BiSn₅Te₄ (I4/mmm) by r2SCAN+rVV10 → ρλ product along the least favorable axis 55.6 ×10⁻¹⁶ Ω m²
Fe3Pt4Zn (Pmmm) by r²SCAN → ρλ product along the least favorable axis 27.0 ×10⁻¹⁶ Ω m²
Mg₅In₂Sn (Immm) by r²SCAN → ρλ product along the least favorable axis 11.1 ×10⁻¹⁶ Ω m²
Sr4Ir2Zn3 (C2/m) by r²SCAN → ρλ product along the least favorable axis 39.5 ×10⁻¹⁶ Ω m²
BaFeCoAs₂ (I4̄m2) by r²SCAN → ρλ product along the least favorable axis 55.7 ×10⁻¹⁶ Ω m²
U2Mn12P7 (P-6) by r²SCAN → ρλ product along the least favorable axis 80.0 ×10⁻¹⁶ Ω m², current spin polarization -21 %
Sr2NiNbO6 (I4/m) by r2SCAN+U → ρλ product along the least favorable axis 72.6 ×10⁻¹⁶ Ω m², current spin polarization 100 %
Y₂ZrIr₃ (P3̄m1) by r²SCAN → ρλ product along the least favorable axis 12.4 ×10⁻¹⁶ Ω m²
Mg3Zr2Ti2 (Cmmm) by r²SCAN → ρλ product along the least favorable axis 50.5 ×10⁻¹⁶ Ω m²
BaSrZn4 (Immm) by r²SCAN → ρλ product along the least favorable axis 21.4 ×10⁻¹⁶ Ω m²
BaAg₄Ge₂ (Cmmm) by r²SCAN → ρλ product along the least favorable axis 18.0 ×10⁻¹⁶ Ω m²
LaAuZn₃ (Cmcm) by r²SCAN → ρλ product along the least favorable axis 18.4 ×10⁻¹⁶ Ω m²
Ti₄Co₃Cu (Pmmm) by r²SCAN → ρλ product along the least favorable axis 15.3 ×10⁻¹⁶ Ω m², current spin polarization 66 %
MgIn₉Ga₂ (P4/mmm) by r²SCAN → ρλ product along the least favorable axis 12.6 ×10⁻¹⁶ Ω m²
Mn₂Au₆In (C2/m) by r²SCAN → ρλ product along the least favorable axis 14.5 ×10⁻¹⁶ Ω m², current spin polarization 44 %
Y₂Ru₂Sn (Immm) by r²SCAN → ρλ product along the least favorable axis 18.7 ×10⁻¹⁶ Ω m²
TiPdAu₄ (P2₁/m) by r²SCAN → ρλ product along the least favorable axis 31.8 ×10⁻¹⁶ Ω m²
Hf₄Bi₃S (Pmmn) by r2SCAN+rVV10 → ρλ product along the least favorable axis 50.8 ×10⁻¹⁶ Ω m²
Ca₂Mg₆Zn₃ (P6̄2m) by r²SCAN → ρλ product along the least favorable axis 16.7 ×10⁻¹⁶ Ω m²
Y₄ScSe₇ (Cm) by r2SCAN+rVV10 → ρλ product along the least favorable axis 391 ×10⁻¹⁶ Ω m²
La3Pt8Sb (R3m) by r²SCAN → ρλ product along the least favorable axis 35.7 ×10⁻¹⁶ Ω m²
Pd₅ZnIn₂ (Pbam) by r²SCAN → ρλ product along the least favorable axis 22.9 ×10⁻¹⁶ Ω m²
Nb₄FeGa (P4/mcc) by r²SCAN → ρλ product along the least favorable axis 26.8 ×10⁻¹⁶ Ω m²
Mn₃FeIr₁₂ (P4/mmm) by r²SCAN → ρλ product along the least favorable axis 11.5 ×10⁻¹⁶ Ω m², current spin polarization -10 %